- TaNbMo10 (space group C2/m, monoclinic): HSE06 conventional cell volume 378.1 Å³, number of formula units Z 2, volume per atom 15.75 Å³
- M'-YTaO4: PBEsol cell volume V 145.3 Å³, number of formula units Z 2
- La3N4H3 (space group P2/m, monoclinic): r2SCAN cell volume V (20 atoms) 298.8 Å³
- LaMg3N3 (space group Pnma, orthorhombic): r2SCAN unit cell volume 386.7 Å³, number of atoms in the cell 28
- RaMo6O12 (space group P1, triclinic): HSE06 unit cell volume (Z = 2) 459.8 Å³
- Sc2RuZn2 (space group I4/mmm, tetragonal): r2SCAN cell volume V (Z = 2) 169.4 Å³
- Na3MoO4Cl (space group P4/nmm, tetragonal): r²SCANh volume of the conventional unit cell (18 atoms) 293.2 Å³, volume per atom 16.29 Å³
- rock-salt ZrC: rSCAN volume of the unit cell 104.1 Å³, number of formula units Z 4
- Fr2NaAcCl6 (space group P-3m1, trigonal): HSE06 unit cell volume 380.6 Å³, number of atoms in the cell 10
- MnF2 (space group Pnma, orthorhombic): r²SCAN+U+rVV10 unit-cell volume 162.6 Å³, number of atoms in the cell 12
- K2AgCuCl5 (space group Cmc21): r²SCAN+U+rVV10 unit cell volume 883.4 Å³, number of atoms in the cell 36, volume per atom 24.54 Å³
- Ba4CuPdO6 (space group C2/m, monoclinic): PET-OMat-S (machine-learned potential) unit cell volume (24 atoms) 429.4 Å³
- Ti3Nb3Sn2 (space group R32, rhombohedral): PBE conventional cell volume (hexagonal axes) 442.3 Å³, number of formula units Z 3, volume per atom 18.43 Å³
- Na5TlF8 (space group I-4): r²SCAN+rVV10 cell volume 324.8 Å³, number of formula units Z 2
- Hf2PtS4Se2 (space group P3m1, trigonal): LDA unit cell volume (9 atoms) 186.3 Å³
- ScTi3Co8 (space group R3m, rhombohedral): PBEsol unit cell volume (hexagonal axes) 431.3 Å³, number of atoms in the cell 36, volume per atom 11.98 Å³